When HfPd5Al (space group P4/mmm) is calculated with r²SCAN, the ρλ along the worst axis is 28.7 ×10⁻¹⁶ Ω m².